DFT results

- PbPdF4 in I4/mcm, holes: HSE06 + SOC Seebeck coefficient at 900 K (doping 1e+18 per cm³) 712 μV/K, Seebeck coefficient at 900 K (doping 1e+19 per cm³) 514 μV/K, Seebeck coefficient at 900 K (doping 1e+20 per cm³) 319 μV/K, Seebeck coefficient at 900 K (doping 1e+21 per cm³) 151 μV/K
- kalsilite (KAlSiO4) in P63, electrons: r2SCAN + SOC Seebeck coefficient at 900 K (doping 1e+18 per cm³) -548 μV/K, Seebeck coefficient at 900 K (doping 1e+19 per cm³) -351 μV/K, Seebeck coefficient at 900 K (doping 1e+20 per cm³) -167 μV/K
- apatite-type Sr₁₀(PO₄)₆S, electron transport: r2SCAN + SOC Seebeck coefficient at 900 K (doping 1e+18 per cm³) -634 μV/K, Seebeck coefficient at 900 K (doping 1e+19 per cm³) -436 μV/K, Seebeck coefficient at 900 K (doping 1e+20 per cm³) -243 μV/K, Seebeck coefficient at 900 K (doping 1e+21 per cm³) -68 μV/K
- Ca3Si2P4 in P21/c, holes: r2SCAN + SOC (remark: The undoped crystal's own electrons and holes change the coefficient by 10 μV/K or more up to 10¹⁸ per cm³ at 900 K, and the second set's often at heavier doping and lower temperature too. Those values hang on the gap, and on giving electrons and holes the same relaxation time. r2SCAN usually makes a gap too narrow. HSE06 gives these bands a gap of 1.52 eV) Seebeck coefficient at 900 K (doping 1e+18 per cm³) 578 μV/K, Seebeck coefficient at 900 K (doping 1e+19 per cm³) 410 μV/K, Seebeck coefficient at 900 K (doping 1e+20 per cm³) 222 μV/K, Seebeck coefficient at 900 K (doping 1e+21 per cm³) 91 μV/K
- Ca₃In₂As₄ in No. 58, positive charge carriers (holes): r2SCAN + SOC (remark: The undoped crystal's own electrons and holes change the coefficient by 10 μV/K or more up to 10¹⁸ per cm³ at 900 K, and the second set's often at heavier doping and lower temperature too. Those values hang on the gap, and on giving electrons and holes the same relaxation time. r2SCAN usually makes a gap too narrow. HSE06 gives these bands a gap of 0.82 eV) Seebeck coefficient at 900 K (doping 1e+18 per cm³) 287 μV/K, Seebeck coefficient at 900 K (doping 1e+19 per cm³) 345 μV/K, Seebeck coefficient at 900 K (doping 1e+20 per cm³) 182 μV/K, Seebeck coefficient at 900 K (doping 1e+21 per cm³) 86 μV/K
- AgZnInSe3 in Cm, electrons: r2SCAN + SOC (remark: The undoped crystal's own electrons and holes change the coefficient by 10 μV/K or more up to 10¹⁸ per cm³ at 600 K and up to 10¹⁸ at 900 K, and the second set's often at heavier doping and lower temperature too. Those values hang on the gap, and on giving electrons and holes the same relaxation time. r2SCAN usually makes a gap too narrow. HSE06 gives these bands a gap of 0.93 eV) Seebeck coefficient at 900 K (doping 1e+18 per cm³) -166 μV/K, Seebeck coefficient at 900 K (doping 1e+19 per cm³) -158 μV/K, Seebeck coefficient at 900 K (doping 1e+20 per cm³) -63 μV/K
- Dion–Jacobson layered perovskite CsLaNb₂O₇, electron transport: r2SCAN + SOC Seebeck coefficient at 900 K (doping 1e+18 per cm³) -632 μV/K, Seebeck coefficient at 900 K (doping 1e+19 per cm³) -434 μV/K, Seebeck coefficient at 900 K (doping 1e+20 per cm³) -237 μV/K, Seebeck coefficient at 900 K (doping 1e+21 per cm³) -62 μV/K
- HfTi₃O₈ in No. 2, positive charge carriers (holes): r2SCAN + SOC Seebeck coefficient at 900 K (doping 1e+18 per cm³) 804 μV/K, Seebeck coefficient at 900 K (doping 1e+19 per cm³) 605 μV/K, Seebeck coefficient at 900 K (doping 1e+20 per cm³) 407 μV/K, Seebeck coefficient at 900 K (doping 1e+21 per cm³) 212 μV/K
- Cu₂CdSiTe₂Se₂ in No. 42, electron transport: HSE06 + SOC Seebeck coefficient at 900 K (doping 1e+18 per cm³) -492 μV/K, Seebeck coefficient at 900 K (doping 1e+19 per cm³) -300 μV/K, Seebeck coefficient at 900 K (doping 1e+20 per cm³) -134 μV/K
- stannite Cu2CdSiTe4 in I-42m, holes: r2SCAN + SOC (remark: The undoped crystal's own electrons and holes change the coefficient by 10 μV/K or more up to 10¹⁸ per cm³ at 600 K and up to 10¹⁹ at 900 K, and the second set's often at heavier doping and lower temperature too. Those values hang on the gap, and on giving electrons and holes the same relaxation time. r2SCAN usually makes a gap too narrow. HSE06 gives these bands a gap of 1.10 eV) Seebeck coefficient at 900 K (doping 1e+18 per cm³) 38 μV/K, Seebeck coefficient at 900 K (doping 1e+19 per cm³) 382 μV/K, Seebeck coefficient at 900 K (doping 1e+20 per cm³) 230 μV/K, Seebeck coefficient at 900 K (doping 1e+21 per cm³) 103 μV/K
- Ag₂In₂TeS₃ in No. 5, electron transport: r2SCAN + SOC (remark: The undoped crystal's own electrons and holes change the coefficient by 10 μV/K or more up to 10¹⁸ per cm³ at 900 K, and the second set's often at heavier doping and lower temperature too. Those values hang on the gap, and on giving electrons and holes the same relaxation time. r2SCAN usually makes a gap too narrow. HSE06 gives these bands a gap of 1.29 eV) Seebeck coefficient at 900 K (doping 1e+18 per cm³) -357 μV/K, Seebeck coefficient at 900 K (doping 1e+19 per cm³) -195 μV/K, Seebeck coefficient at 900 K (doping 1e+20 per cm³) -73 μV/K
- strontium thiocyanate in No. 15, electron transport: r2SCAN + SOC Seebeck coefficient at 900 K (doping 1e+18 per cm³) -796 μV/K, Seebeck coefficient at 900 K (doping 1e+19 per cm³) -597 μV/K, Seebeck coefficient at 900 K (doping 1e+20 per cm³) -399 μV/K, Seebeck coefficient at 900 K (doping 1e+21 per cm³) -199 μV/K
- Hg3Se2S in Cc, electrons: HSE06 + SOC Seebeck coefficient at 900 K (doping 1e+18 per cm³) -57 μV/K, Seebeck coefficient at 900 K (doping 1e+19 per cm³) -82 μV/K
- costibite cobalt antimony sulfide, electron transport: HSE06 + SOC Seebeck coefficient at 900 K (doping 1e+18 per cm³) 63 μV/K, Seebeck coefficient at 900 K (doping 1e+19 per cm³) -341 μV/K, Seebeck coefficient at 900 K (doping 1e+20 per cm³) -355 μV/K, Seebeck coefficient at 900 K (doping 1e+21 per cm³) -198 μV/K
- AgCd₂GaS₄ in No. 121, positive charge carriers (holes): r2SCAN + SOC Seebeck coefficient at 900 K (doping 1e+18 per cm³) 795 μV/K, Seebeck coefficient at 900 K (doping 1e+19 per cm³) 598 μV/K, Seebeck coefficient at 900 K (doping 1e+20 per cm³) 401 μV/K, Seebeck coefficient at 900 K (doping 1e+21 per cm³) 209 μV/K
- CaZr4(PO4)6 in R-3, electrons: r2SCAN + SOC (remark: The electrons are so heavy that they may hop rather than move in bands, which the calculation assumes) Seebeck coefficient at 900 K (doping 1e+18 per cm³) -783 μV/K, Seebeck coefficient at 900 K (doping 1e+19 per cm³) -584 μV/K, Seebeck coefficient at 900 K (doping 1e+20 per cm³) -385 μV/K, Seebeck coefficient at 900 K (doping 1e+21 per cm³) -183 μV/K
- SmMgTl in P-62m, holes: hybrid DFT (HSE06) Seebeck coefficient at 900 K (doping 1e+18 per cm³) -23 μV/K, Seebeck coefficient at 900 K (doping 1e+19 per cm³) -22 μV/K, Seebeck coefficient at 900 K (doping 1e+20 per cm³) -15 μV/K, Seebeck coefficient at 900 K (doping 1e+21 per cm³) 56 μV/K
- K₄UO₅ in No. 2, electron transport: r2SCAN + SOC (remark: The electrons are so heavy that they may hop rather than move in bands, which the calculation assumes) Seebeck coefficient at 900 K (doping 1e+18 per cm³) -769 μV/K, Seebeck coefficient at 900 K (doping 1e+19 per cm³) -570 μV/K, Seebeck coefficient at 900 K (doping 1e+20 per cm³) -371 μV/K, Seebeck coefficient at 900 K (doping 1e+21 per cm³) -164 μV/K
- MgZn2O3 in P-3m1, holes: r2SCAN + SOC Seebeck coefficient at 900 K (doping 1e+18 per cm³) 910 μV/K, Seebeck coefficient at 900 K (doping 1e+19 per cm³) 712 μV/K, Seebeck coefficient at 900 K (doping 1e+20 per cm³) 514 μV/K, Seebeck coefficient at 900 K (doping 1e+21 per cm³) 317 μV/K
- BiCuOSe in P4/nmm, holes: HSE06 + SOC Seebeck coefficient at 900 K (doping 1e+18 per cm³) -138 μV/K, Seebeck coefficient at 900 K (doping 1e+19 per cm³) 466 μV/K, Seebeck coefficient at 900 K (doping 1e+20 per cm³) 384 μV/K, Seebeck coefficient at 900 K (doping 1e+21 per cm³) 190 μV/K
- SrCa2Te3 in P-3m1, holes: r2SCAN + SOC Seebeck coefficient at 900 K (doping 1e+18 per cm³) 598 μV/K, Seebeck coefficient at 900 K (doping 1e+19 per cm³) 400 μV/K, Seebeck coefficient at 900 K (doping 1e+20 per cm³) 210 μV/K
- ZnMo₂O₇ in No. 4, electron transport: r2SCAN + SOC Seebeck coefficient at 900 K (doping 1e+18 per cm³) -817 μV/K, Seebeck coefficient at 900 K (doping 1e+19 per cm³) -619 μV/K, Seebeck coefficient at 900 K (doping 1e+20 per cm³) -420 μV/K, Seebeck coefficient at 900 K (doping 1e+21 per cm³) -221 μV/K
- Mg3ZnSe4 in P-43m, holes: HSE06 + SOC Seebeck coefficient at 900 K (doping 1e+18 per cm³) 737 μV/K, Seebeck coefficient at 900 K (doping 1e+19 per cm³) 539 μV/K, Seebeck coefficient at 900 K (doping 1e+20 per cm³) 343 μV/K, Seebeck coefficient at 900 K (doping 1e+21 per cm³) 168 μV/K
- MgP₂ in No. 96, electron transport: r2SCAN + SOC Seebeck coefficient at 900 K (doping 1e+18 per cm³) -656 μV/K, Seebeck coefficient at 900 K (doping 1e+19 per cm³) -458 μV/K, Seebeck coefficient at 900 K (doping 1e+20 per cm³) -264 μV/K, Seebeck coefficient at 900 K (doping 1e+21 per cm³) -103 μV/K
- C₁₀H₁₈O₄Pb in No. 2, electron transport: HSE06 + SOC (remark: The electrons are so heavy that they may hop rather than move in bands, which the calculation assumes) Seebeck coefficient at 900 K (doping 1e+18 per cm³) -721 μV/K, Seebeck coefficient at 900 K (doping 1e+19 per cm³) -522 μV/K, Seebeck coefficient at 900 K (doping 1e+20 per cm³) -323 μV/K, Seebeck coefficient at 900 K (doping 1e+21 per cm³) -121 μV/K
- In₃(BF₄)F₂ in No. 63, electron transport: HSE06 + SOC Seebeck coefficient at 900 K (doping 1e+18 per cm³) -689 μV/K, Seebeck coefficient at 900 K (doping 1e+19 per cm³) -491 μV/K, Seebeck coefficient at 900 K (doping 1e+20 per cm³) -295 μV/K, Seebeck coefficient at 900 K (doping 1e+21 per cm³) -121 μV/K
- Zn₄P₆N₁₂S in No. 217, positive charge carriers (holes): HSE06 + SOC Seebeck coefficient at 900 K (doping 1e+18 per cm³) 839 μV/K, Seebeck coefficient at 900 K (doping 1e+19 per cm³) 640 μV/K, Seebeck coefficient at 900 K (doping 1e+20 per cm³) 442 μV/K, Seebeck coefficient at 900 K (doping 1e+21 per cm³) 244 μV/K
- Ba₆Te₅Se in No. 12, electron transport: HSE06 + SOC Seebeck coefficient at 900 K (doping 1e+18 per cm³) -627 μV/K, Seebeck coefficient at 900 K (doping 1e+19 per cm³) -429 μV/K, Seebeck coefficient at 900 K (doping 1e+20 per cm³) -235 μV/K, Seebeck coefficient at 900 K (doping 1e+21 per cm³) -79 μV/K
- Ti2GeO6 in Ibam, electrons: r2SCAN + SOC Seebeck coefficient at 900 K (doping 1e+18 per cm³) -829 μV/K, Seebeck coefficient at 900 K (doping 1e+19 per cm³) -631 μV/K, Seebeck coefficient at 900 K (doping 1e+20 per cm³) -433 μV/K, Seebeck coefficient at 900 K (doping 1e+21 per cm³) -240 μV/K
- InAl₂Sb₃ in No. 9, electron transport: HSE06 + SOC Seebeck coefficient at 900 K (doping 1e+18 per cm³) -665 μV/K, Seebeck coefficient at 900 K (doping 1e+19 per cm³) -468 μV/K, Seebeck coefficient at 900 K (doping 1e+20 per cm³) -277 μV/K, Seebeck coefficient at 900 K (doping 1e+21 per cm³) -120 μV/K
- copper tungsten selenide in No. 111, positive charge carriers (holes): r2SCAN + SOC (remark: The undoped crystal's own electrons and holes change the coefficient by 10 μV/K or more up to 10¹⁸ per cm³ at 900 K, and the second set's often at heavier doping and lower temperature too. Those values hang on the gap, and on giving electrons and holes the same relaxation time. r2SCAN usually makes a gap too narrow. HSE06 gives these bands a gap of 1.59 eV) Seebeck coefficient at 900 K (doping 1e+18 per cm³) 552 μV/K, Seebeck coefficient at 900 K (doping 1e+19 per cm³) 545 μV/K, Seebeck coefficient at 900 K (doping 1e+20 per cm³) 351 μV/K, Seebeck coefficient at 900 K (doping 1e+21 per cm³) 165 μV/K
- protactinium pentachloride in No. 15, electron transport: HSE06 + SOC (remark: The electrons are so heavy that they may hop rather than move in bands, which the calculation assumes) Seebeck coefficient at 900 K (doping 1e+18 per cm³) -839 μV/K, Seebeck coefficient at 900 K (doping 1e+19 per cm³) -641 μV/K, Seebeck coefficient at 900 K (doping 1e+20 per cm³) -442 μV/K, Seebeck coefficient at 900 K (doping 1e+21 per cm³) -240 μV/K